Simulation summary

Ca2PdPtH8 (C2/m) by TPSS -> unit cell volume 255.2 Å³, number of atoms in the cell 24, volume per atom 10.63 Å³
Pb₂STe (C2/m, no. 12) by SevenNet-l3i5 (machine-learned potential) -> unit cell volume 494.6 Å³, number of atoms in the cell 16
ZnFe₂MnN (P4/mmm, no. 123) by DFT (r2SCAN) -> unit cell volume 57.14 Å³, number of atoms in the cell 5, volume per atom 11.43 Å³
Hf4Fe2PdPtSb4 (I-4) by vdW-DF3-opt2 -> unit cell volume (Z = 2) 475.2 Å³, volume per atom 19.80 Å³
Ag₂BrCl (Amm2, no. 38) by vdW-DF-cx -> unit cell volume 176.0 Å³, number of atoms in the cell 8, volume per atom 22.00 Å³
NiNb₂Ti₅Si₈ (Pm, no. 6) by DFT (PBEsol) -> unit cell volume 232.2 Å³, number of atoms in the cell 16
AlZnCu₄ (C2/m, no. 12) by DFT (r2SCAN) (remark: doubtful: it relaxed to a cell whose proportions differ from the given one's by over 8%) -> unit cell volume (Z = 2) 146.6 Å³
BiAuLi₂ (Cmcm, no. 63) by DFT (r2SCAN) -> unit cell volume 339.0 Å³, number of formula units Z 4
Sc4NiIrCu2 (R-3m) by DFT (r2SCAN) -> unit cell volume (hexagonal axes, Z = 3) 396.2 Å³
half-Heusler CoHfSb (F-43m, no. 216) by OFR2 -> unit cell volume 216.0 Å³, number of atoms in the cell 12
Na3VSe4 (P-421c) by DFT (PBE) -> unit cell volume (Z = 2) 408.6 Å³
RhFe₇N (I-4m2, no. 119) by DFT (r2SCAN) -> unit cell volume 210.1 Å³, number of atoms in the cell 18, volume per atom 11.67 Å³
Mo₂MnO₇ (R-3, no. 148) by r²SCAN+U -> unit cell volume (hexagonal axes) 589.5 Å³, number of atoms in the cell 30
AcBr₃ (P6₃/m, no. 176) by r²SCAN+D4 -> unit cell volume 266.7 Å³, number of formula units Z 2
InTi₃N (Pmmm, no. 47) by mBEEF -> unit cell volume (5 atoms) 74.39 Å³
Sc4Se3S3 (C2/m) by r²SCAN+D3(BJ) -> unit cell volume (20 atoms) 450.8 Å³
BiSb2Te4 (R-3m) by rVV10 -> unit cell volume (hexagonal axes) 726.0 Å³, number of formula units Z 3, volume per atom 34.57 Å³
NbHf₂CN₂ (I4mm, no. 107) by PET-OMat-S (machine-learned potential) -> unit cell volume 140.9 Å³, number of formula units Z 2
CuAuHgSiSe4 (I-4) by hybrid DFT (HSE06) -> unit cell volume (16 atoms) 384.3 Å³
Ti₂PuNa₃S₆ (C2/m, no. 12) by DFT (r2SCAN) -> unit cell volume (Z = 2) 485.3 Å³, volume per atom 20.22 Å³
LuLaS₂ (R3m, no. 160) by DFT (r2SCAN) -> unit cell volume (hexagonal axes, Z = 3) 272.9 Å³
Hf₃Mn₂S₈ (C2/m, no. 12) by PET-OMat-S (machine-learned potential) -> unit cell volume (Z = 2) 558.9 Å³
TaO₂ (Fmm2, no. 42) by HSE06+D3(BJ) -> unit cell volume 145.1 Å³, number of atoms in the cell 12
UAl2 (Fd-3m) by hybrid DFT (HSE06) (remark: doubtful) -> unit cell volume 465.6 Å³, number of formula units Z 8
GaAuLaSr (F-43m, no. 216) by DFT (r2SCAN) -> unit cell volume 439.7 Å³, number of atoms in the cell 16
Pt₄Y₃ (R-3, no. 148) by MS2 -> unit cell volume (hexagonal axes) 847.1 Å³, number of formula units Z 6
InMn₃C (Pm-3m, no. 221) by PET-OMat-S (machine-learned potential) -> unit cell volume (Z = 1) 60.15 Å³
NbHfCN (P4/mmm, no. 123) by DFT (r2SCAN) -> unit cell volume 45.84 Å³, number of formula units Z 1
ScCuSrBaO₃Se (P4/nmm, no. 129) by HSE06+D3 -> unit cell volume 258.6 Å³, number of formula units Z 2
C₈H₄Cl₂N₂S₂ (P-1, no. 2) by r²SCAN+rVV10 -> unit cell volume (Z = 4) 977.0 Å³
Pb₂SrCs₂Se₄ (C2/m, no. 12) by SevenNet-l3i5 (machine-learned potential) -> unit cell volume (Z = 2) 700.7 Å³
W₃TaS₅Se₃ (Cm, no. 8) by r²SCAN+D3(BJ) -> unit cell volume 462.1 Å³, number of atoms in the cell 24